When orthorhombic TbCoO3 is calculated with r2SCAN+U, the electron effective mass along [001] is 0.92 mₑ, the electron effective mass along a is 0.94 mₑ and the electron effective mass along [010] is 6.8 mₑ.

We ran r2SCAN+rVV10 on Tl4ScCl7 in C2/m, #12 and found that its electron effective mass m* is 3.40 mₑ.

When BaZnAl2 in R-3m, #166 is calculated with r2SCAN meta-GGA, the ħω_p (intraband, unscreened) is 4.24 eV, the minimum unscreened plasma energy over polarizations is 3.48 eV, the lowest volume plasmon energy Ep is 10.37 eV, the opaque-surface solar absorptance α_sol is 47 %, the daylight transmittance of a 10 nm film is 27 % and the width of the energy range where the principal components of Re ε differ in sign is 0.00 eV.

When Nb2C in Pnma (at 600 K) is calculated with r2SCAN meta-GGA (remark: metallic, and in good metals electrons carry most of the heat; by r2SCAN, their part is 20 W/(m K) at 300 K; the lattice part leaves out scattering by electrons, so may be too high), the lattice thermal conductivity is 41 W m-1 K-1, the isotopically pure κph is 41 W m-1 K-1, the lattice thermal conductivity including grain-boundary scattering (100 nm grains) is 24 W m-1 K-1, the phonon thermal diffusivity is 15 mm²/s, the volumetric specific heat at constant volume is 2.75 MJ/(m³ K) and the anharmonic phonon linewidth as a percentage of phonon frequency (weighted by heat capacity) is 0.28.

When YPd6In in P4/mmm, #123 is calculated with r2SCAN meta-GGA, the ρλ along the worst axis is 16.9 ×10⁻¹⁶ Ω m².

We ran r2SCAN meta-GGA on Sr2CaWO6 in P21/c, #14 and found that its conduction-band Fröhlich electron–phonon coupling constant is 3.06, its electron-polaron binding energy Eb is 216 meV, its electron-polaron mass m_pol is 2.1 mₑ and its average LO phonon energy is 68 meV.

We ran r2SCAN meta-GGA on Zr2Fe2Si2C in C2/m, #12 and found that its volume is 14 Å3/atom.

When Ir4Al3Sn3 in P2/m, #10 is calculated with PBEsol+SOC (remark: doubtful: it includes the strain energy of another functional's geometry), the E_form is -0.4 eV per atom.

When Co2Se3 in P21/m, #11 is calculated with PBEsol+DMFT, the largest screened d-shell local moment in the paramagnetic phase is 0.162 Bohr magnetons, the max. d-shell μ_inst is 1.368 Bohr magnetons and the quasiparticle mass enhancement factor m*/mb is 1.281.

When TiPd4 in I4/m, #87 is calculated with r2SCAN meta-GGA, the main component Vzz of the EFG tensor at Ti is 0.28 ×10²¹ V/m², the (Vxx − Vyy)/Vzz at the Ti site is 0.00, the absolute value of the nuclear quadrupole coupling constant of titanium is 1.67 MHz, the highest zero-field quadrupole resonance frequency of the Ti nuclei is 0.357 MHz, the main component Vzz of the EFG tensor at Pd is -4.78 ×10²¹ V/m² and the (Vxx − Vyy)/Vzz at the Pd site is 0.64.

When CdHgZn2Te4 in P-4m2, #115 is calculated with PBEsol+D3, the electron effective mass m* is 0.06 mₑ.

We ran r2SCAN meta-GGA on ScIn3Se6 in R3, #146 and found that its volume is 25 Å3/atom.

We ran r2SCAN meta-GGA on Ca3Ag3SiP2 in P-62m, #189 and found that its spectral reflectance R(λ) at 450 nm is 48 %, its spectral reflectance R(λ) at 550 nm is 41 %, its spectral reflectance R(λ) at 633 nm is 34 % and its spectral reflectance R(λ) at 650 nm is 32 %.

When defect chalcopyrite HgGa2Se4 in I-4, #82 is calculated with r2SCAN meta-GGA, the electronic dielectric permittivity εel (r2SCAN meta-GGA) is 7.53.

When Cu2CoF8 in P-1, #2 is calculated with r2SCAN+U+rVV10, the E_hull is 62 meV/atom and the crystallographic density Dx is 4.36 g/cm³.

When SrAg2SnS4 in I222, #23 is calculated with r2SCAN meta-GGA, the cv at 298 K is 0.339 kJ/(kg K).

We ran r2SCAN meta-GGA on Rb2K5Au5O2 in Immm and found that its electron occupation of the 2p subshell per oxygen atom is 5.2 and its centre of gravity of the occupied O 2p states with respect to the top of the valence band is -1.74 eV.

When TmScO2Te in P21/m, #11 is calculated with HSE06 hybrid DFT (remark: 4f levels left out), the calculated E_gap is 2.1 eV.

When NiTeO4 in Imma, #74 is calculated with r2SCAN+U shifted to the HSE06 gap, the n(0) is 1.91, the clamped-ion dielectric permittivity ε(∞) is 3.65, the real part of the complex refractive index at 589 nm is 1.96, the birefringence Δn at long wavelengths is 0.101, the birefringence at 589 nm is 0.111 and the constringence is 28.

When C13H14N2O5S in P-1, #2 is calculated with r2SCAN+rVV10 shifted to the HSE06 gap, the direct absorption onset at α = 1 μm⁻¹ is 3.42 eV, the calculated onset–gap separation (E_onset − E_gap) is 0.05 eV, the direct absorption onset at α = 10 μm⁻¹ is 3.48 eV, the α_dir(589 nm) is 0.00 per μm and the ideal solar conversion efficiency of a 0.5 micron thick PV cell without phonon-assisted absorption is 1.6 %.

We ran r2SCAN+U+rVV10 on Fe2O2(OH) in P1, #1 and found that its modulus of rigidity (G) is 29 GPa and its Young's modulus is 79 GPa.

When Ag4PtAu in P-3m1, #164 (3/3 SL) is calculated with r2SCAN meta-GGA, the E_form is 0.0 eV per atom.

When Sr2BiGaSe5 in Cmc21, #36 is calculated with r2SCAN+rVV10, the modulus of rigidity (G) is 22.8 GPa, the Young's modulus is 58.5 GPa, the Poisson ratio is 0.28, the crystallographic density Dx is 5.75 g/cm³, the inverse volume compressibility is 44.5 GPa and the universal anisotropy index A^U is 0.87.

We ran DFT-LDA on MgLaScCd in F-43m, #216 and found that its volume is 25 Å3/atom.